Calculated properties

[DFT (r2SCAN)] tetragonal SnAl4Ag15 in #123: E_above_hull = 56 meV per atom, cohesive energy per atom = 3.04 eV atom⁻¹, DOS at the Fermi level = 0.29 per eV per atom, bare linear specific-heat coefficient γb = 13.4 mJ/(mol K²), density = 8.95 g/cm³, formation enthalpy with spin-orbit coupling = -0.005 eV atom⁻¹
[DFT (r2SCAN)] monoclinic ordered BaPd3Sn0.5Ge0.5 in #12: E_above_hull = 31 meV per atom, cohesive energy per atom = 4.22 eV atom⁻¹, DOS at the Fermi level = 0.42 per eV per atom, bare linear specific-heat coefficient γb = 5.00 mJ/(mol K²), density = 7.99 g/cm³, formation enthalpy with spin-orbit coupling = -0.639 eV atom⁻¹
[DFT (r2SCAN)] trigonal ZnRh3Hf2 in #164: E_above_hull = 33 meV per atom, cohesive energy per atom = 5.97 eV atom⁻¹, DOS at the Fermi level = 0.66 per eV per atom, bare linear specific-heat coefficient γb = 9.42 mJ/(mol K²), density = 12.72 g/cm³, formation enthalpy with spin-orbit coupling = -0.888 eV atom⁻¹
[DFT (r2SCAN)] orthorhombic Zr6CoN4 in #63: E_above_hull = 0.0 meV per atom, cohesive energy per atom = 6.78 eV atom⁻¹, DOS at the Fermi level = 0.40 per eV per atom, bare linear specific-heat coefficient γb = 10.3 mJ/(mol K²), density = 7.19 g/cm³
[DFT (r2SCAN)] monoclinic InGeF7 in #4: S_vib(50 K) = 13.5 J/(mol K), S_vib(100 K) = 52.2 J/(mol K), S_vib(200 K) = 133.2 J/(mol K), S_vib(298 K) = 199.8 J/(mol K), S_vib(600 K) = 339.3 J/(mol K), S_vib(1000 K) = 450.0 J/(mol K)
[DFT (PBEsol)] theta-TaN in #187: isotropically averaged linear thermal expansion coefficient (TEC) at 300 K = 4.099 10⁻⁶/K, average Grüneisen parameter at 300 K = 1.546, heat capacity Cp at 300 K = 37.30 J/(mol K), entropy at 298.15 K = 33.90 J/(mol K) [measured: TaN (phase not stated): linear thermal expansion coefficient 3.6 10⁻⁶/K (294 to 977 K, approximate), heat capacity 41 J/(mol K), standard entropy 41.8 J/(mol K) (single crystal, 298 K)]
[DFT (r2SCAN)] monoclinic In2Ca8Ge in #12: E_above_hull = 39 meV per atom, cohesive energy per atom = 2.74 eV atom⁻¹, DOS at the Fermi level = 0.38 per eV per atom, bare linear specific-heat coefficient γb = 9.8 mJ/(mol K²), density = 2.92 g/cm³
[PBEsol+DMFT] MoNiAs in P-62m, (10-10) surface, 5.2 Å film: Sommerfeld coefficient γ = 11.139 mJ/(mol K²)
[PBEsol+DMFT] trigonal WVCN in #156, +1.6% uniaxial strain along [11-20]: Sommerfeld coefficient γ = 1.924 mJ/(mol K²)
[DFT (r2SCAN)] orthorhombic Ni2Ge: S_vib(50 K) = 7.5 J/(mol K), S_vib(100 K) = 28.5 J/(mol K), S_vib(200 K) = 66.9 J/(mol K), S_vib(298 K) = 93.6 J/(mol K), S_vib(600 K) = 144.0 J/(mol K), S_vib(1000 K) = 181.8 J/(mol K)
[DFT (r2SCAN)] tetragonal Au2PtY in #139: E_above_hull = 48 meV per atom, cohesive energy per atom = 4.98 eV atom⁻¹, DOS at the Fermi level = 0.35 per eV per atom, bare linear specific-heat coefficient γb = 3.28 mJ/(mol K²), density = 15 g/cm³, formation enthalpy with spin-orbit coupling = -0.805 eV atom⁻¹
[PBEsol+DMFT] Mg3Rh2NiIn3 in P-62m, (10-10) surface, 6.5 Å film: Sommerfeld coefficient γ = 12.888 mJ/(mol K²)
[DFT (r2SCAN)] monoclinic ZrCuNaTe2S in #12: E_above_hull = 30 meV per atom, cohesive energy per atom = 4.07 eV atom⁻¹, DOS at the Fermi level = 0.11 per eV per atom, bare linear specific-heat coefficient γb = 1.62 mJ/(mol K²), density = 5.26 g/cm³, formation enthalpy with spin-orbit coupling = -1.035 eV atom⁻¹
[DFT (r2SCAN)] V5Mo4Fe in P4/mmm: E_above_hull = 17 meV per atom, cohesive energy per atom = 5.16 eV atom⁻¹, DOS at the Fermi level = 0.55 per eV per atom, bare linear specific-heat coefficient γb = 13.0 mJ/(mol K²), density = 8.23 g/cm³
[r²SCAN, quasi-harmonic to first order, at constant pressure, with the electrons' part, if any] orthorhombic Pt3CaO6 in #71: r2SCAN-calculated heat capacity Cp at 300 K = 195 J/(mol K)
[PBEsol+DMFT] PdRhAs, (100) thin film, about 8 Å thick (on the ordered crystal's own axes): Sommerfeld coefficient γ = 3.972 mJ/(mol K²)